ordered AgCNTe0.75S0.25 (space group Pm), biaxially strained by +4.5% in the (001) plane
functional: DFT (PBEsol)
median energy of the optical transitions: 5.047 eV
energy relative to the unstrained cell: 8.145 meV/atom
mean in-plane stress, positive in tension: 1.153 GPa

xenon (space group Im-3m)
functional: DFT (LDA)
median energy of the optical transitions: 9.535 eV

alpha-sodium aluminum dioxide
functional: hybrid DFT (HSE06)
median energy of the optical transitions: 14.35 eV